Computed values

Rb2TeSeS4 in P1 | PBEsol | unit cell volume (8 atoms): 243.1 Å³
Fe2Co2Ni in C2/m, monoclinic | MEAM (force field) | conventional cell volume: 114.5 Å³ | number of formula units Z: 2 | volume per atom: 11.45 Å³